Reported measurements

According to lab measurements, NpFe2Si2 (I4/mmm, ThCr2Si2 type, for Np) has an ordered moment of 1.5 μB.
In the laboratory, UIrGe (Pnma, TiNiSi type, for U, 1.8 K) shows an ordered moment of 0.36 μB.
According to lab measurements, Fe2As (P4/nmm, Cu2Sb type, M(I) site, for Fe) has an ordered moment of 1.28 μB.
According to lab measurements, ErMn2O5 (Mn3+ site, helical order, for Mn, 1.5 K) has an ordered moment of 3.6 μB.
In the laboratory, Cr0.9955V0.0045 (average moment per atom, spin density wave, for Cr, 77 K) shows an ordered moment of 0.36 μB.
In the laboratory, MnNi (for Mn) shows an ordered moment of 4 μB.
According to lab measurements, NdTiO3 (Pnma, perovskite, for Ti, 4 K) has an ordered moment of 0.45 μB.
According to lab measurements, Mn3GaN (Pm-3m, cubic, for Mn, 4.2 K) has an ordered moment of 2.34 μB.